compound & space group & functional & remark & result \\
\hline
Ca3 Mn1 Ni1 O6 & R$\bar{3}$c, rhombohedral & r2SCAN+U & - & r.m.s. amplitude of thermal vibration of O along the c-axis at T = 298 K 0.074 angstrom; √⟨u_⊥c²⟩ of O at 298 K 0.079 angstrom \\
Au5 Ca1 Ge2 & Immm, orthorhombic & rev-vdW-DF2 & doubtful: it includes the strain energy of another functional's geometry & heat of formation -0.24 eV atom⁻¹ \\